With r2SCAN, we obtain for trigonal Ta3MoMn8 (P3m1) a sizes of spin moments (with spin-orbit coupling, Mo) of 0.20 μB.

With r2SCAN+U, we obtain for triclinic K2UBrCl6 (P1) a sizes of spin moments (with spin-orbit coupling, U) of 1.03 μB and a net spin moment (with spin-orbit coupling) of 0.93 μB per formula unit.

Calculations on tetragonal BaNi4Au8 (I4/mmm) with r2SCAN yield a sizes of spin moments (with spin-orbit coupling, Ni) of 0.70 μB.

Calculations on cubic MnPtCuGa (F-43m) with r2SCAN yield a sizes of spin moments (with spin-orbit coupling, Mn) of 3.85 μB and a net spin moment (with spin-orbit coupling) of 3.89 μB per formula unit.

Calculations on cubic Mn2Ir6B (Fm-3m) with r2SCAN yield a sizes of spin moments (with spin-orbit coupling, Mn) of 3.90 μB.

Calculations on trigonal SrPtNpO6 (P-31c) with r2SCAN yield a sizes of spin moments (with spin-orbit coupling, Np) of 0.97 μB and a net spin moment (with spin-orbit coupling) of 0.94 μB per formula unit.

With r2SCAN, we obtain for tetragonal NaPuMoO4(SeO4) (I-4) a sizes of spin moments (with spin-orbit coupling, Pu) of 4.27 μB and a net spin moment (with spin-orbit coupling) of 4.87 μB per formula unit.

With r2SCAN, we obtain for cubic barium ytterbium niobate (Fm-3m) a sizes of spin moments (with spin-orbit coupling, Yb) of 0.86 μB and a net spin moment (with spin-orbit coupling) of 0.91 μB per formula unit.

With r2SCAN, we obtain for tetragonal Ba2LaCu2TaO8 (P4/mmm) a sizes of spin moments (with spin-orbit coupling, Cu) of 0.51 μB.

With r2SCAN, we obtain for tetragonal PaMnAsO (P4/nmm) a sizes of spin moments (with spin-orbit coupling, Pa) of 0.35 μB, a sizes of spin moments (with spin-orbit coupling, Mn) of 3.51 μB and a net spin moment (with spin-orbit coupling) of 3.07 μB per formula unit.

Calculations on tetragonal MnRu3Ir12 (P4/mmm) with r2SCAN yield a sizes of spin moments (with spin-orbit coupling, Mn) of 3.52 μB and a net spin moment (with spin-orbit coupling) of 2.80 μB per formula unit.

With r2SCAN, we obtain for cubic TaMnFeSn (F-43m) a sizes of spin moments (with spin-orbit coupling, Mn) of 2.70 μB and a sizes of spin moments (with spin-orbit coupling, Fe) of 2.27 μB.

With r2SCAN, we obtain for orthorhombic HfCr6Ge6 (Amm2) a sizes of spin moments (with spin-orbit coupling, Cr) of 2.48 μB.

Calculations on hexagonal ScHf3Ti2 (P-62m) with r2SCAN yield a sizes of spin moments (with spin-orbit coupling, Ti) of 0.82 μB.

With r2SCAN+U, we obtain for monoclinic MnTaO4 (P2/c) a sizes of spin moments (with spin-orbit coupling, Mn) of 3.32 μB.

With r2SCAN, we obtain for tetragonal FeAuZn6 (P4/mmm) a sizes of spin moments (with spin-orbit coupling, Fe) of 2.65 μB.

With r2SCAN+U, we obtain for Ca3CoIrO6 (C2/c) a sizes of spin moments (with spin-orbit coupling, Co) of 2.60 μB.

Calculations on trigonal BaNpNbO6 (P-31c) with r2SCAN yield a sizes of spin moments (with spin-orbit coupling, Np) of 1.67 μB and a net spin moment (with spin-orbit coupling) of 1.85 μB per formula unit.

Calculations on monoclinic RbPdNpSe3 (P2_1/m) with r2SCAN+rVV10 yield a sizes of spin moments (with spin-orbit coupling, Np) of 2.95 μB.

With r2SCAN, we obtain for tetragonal RuPdPt14 (P4/mmm) a sizes of spin moments (with spin-orbit coupling, Ru) of 1.50 μB.

With r2SCAN+U+rVV10, we obtain for trigonal Cs3Cu2NpCl9 (P-3m1) a sizes of spin moments (with spin-orbit coupling, Np) of 2.76 μB.

With r2SCAN, we obtain for TiSn2V2S6 (C2/m) a sizes of spin moments (with spin-orbit coupling, V) of 1.75 μB.

With r2SCAN+U, we obtain for CeCoPa2O8 (P2/m) a sizes of spin moments (with spin-orbit coupling, Co) of 2.61 μB.

With r2SCAN+rVV10, we obtain for monoclinic K2PbPuS4 (P2/m) a sizes of spin moments (with spin-orbit coupling, Pu) of 3.85 μB.

With r2SCAN+rVV10, we obtain for monoclinic K2Pu2VS6 (C2/m) a sizes of spin moments (with spin-orbit coupling, Pu) of 4.09 μB, a sizes of spin moments (with spin-orbit coupling, V) of 2.03 μB and a net spin moment (with spin-orbit coupling) of 10.72 μB per formula unit.

With r2SCAN+U, we obtain for cubic Ra6NpO8 (Fm-3m) a sizes of spin moments (with spin-orbit coupling, Np) of 2.51 μB and a net spin moment (with spin-orbit coupling) of 2.86 μB per formula unit.

With r2SCAN, we obtain for orthorhombic ScCoSn (Cmcm) a sizes of spin moments (with spin-orbit coupling, Co) of 1.27 μB.

Calculations on trigonal AcFeIrO6 (P312) with r2SCAN+U yield a sizes of spin moments (with spin-orbit coupling, Fe) of 3.93 μB and a sizes of spin moments (with spin-orbit coupling, Ir) of 1.06 μB.

With r2SCAN+U, we obtain for monoclinic bismuth manganite (P2_1/c) a sizes of spin moments (with spin-orbit coupling, Mn) of 3.40 μB.

Calculations on monoclinic Fr4AmO4 (C2/m) with r2SCAN+rVV10 yield a sizes of spin moments (with spin-orbit coupling, Am) of 4.40 μB and a net spin moment (with spin-orbit coupling) of 4.84 μB per formula unit.

With r2SCAN+U, we obtain for monoclinic Tl2CeInCl6 (P2_1/c) a sizes of spin moments (with spin-orbit coupling, Ce) of 0.98 μB and a net spin moment (with spin-orbit coupling) of 0.99 μB per formula unit.

Calculations on tetragonal RaGd2PtO5 (P4/mbm) with r2SCAN yield a sizes of spin moments (with spin-orbit coupling, Gd) of 6.82 μB.